Calculated properties

| compound | space group | system | theory | result | lab value |
|---|---|---|---|---|---|
| Be3ZnSe4 | P-43m | at 10 GPa | PBEsol | min. optical phonon freq. at Γ (imag. as negative) 92.61 1/cm | - |
| rhodium iridium oxide (RhIrO4) | Cmmm | - | r2SCAN | Bader partial charge averaged over Rh sites 1.61 e; Bader partial charge averaged over Ir sites 1.98 e; Bader partial charge averaged over O sites -0.90 e | - |
| MgGeP | R-3m | - | r2SCAN | interband contribution to ε2 at 3 eV 6.1; interband contribution to ε2 at 5 eV 14 | - |
| sodium yttrium sulfide (NaYS2) | R-3m | at 300 K | r2SCAN | cutoff frequency for 50% of the phonon heat transport 84 1/cm; cutoff frequency for 90% of the phonon heat transport 159 1/cm | - |
| ScPdAu | I4mm | - | r2SCAN | scandium electric field gradient (Vzz) 0.71 ×10²¹ V/m²; Sc quadrupolar asymmetry parameter ηQ 0.00; magnitude of CQ(Sc) 3.77 MHz; maximum scandium nuclear quadrupole resonance (NQR) frequency 0.808 MHz; palladium electric field gradient (Vzz) -6.44 ×10²¹ V/m²; Pd quadrupolar asymmetry parameter ηQ 0.00 | - |
| rocksalt BaO | Fm-3m | - | PBEsol | conduction-band effective mass 0.49 m_e | BaO (phase not stated): electron mass 0.86 m_e (500 to 700 K, polaron, Hall mobility) |
| intermetallic AgAuSn6 | R-3 | - | r2SCAN | Fermi-level density of states 0.44 per eV per atom | - |
| Y3CrS6 | Pnnm | at 300 K | r2SCAN | lattice thermal conductivity along the a axis within a single 100 nm grain 1.3 W m⁻¹ K⁻¹; κL ∥ b (within one 100 nm grain) 1.5 W m⁻¹ K⁻¹; single-grain lattice thermal conductivity κl (c axis, 100 nm grain) 4.1 W m⁻¹ K⁻¹ | - |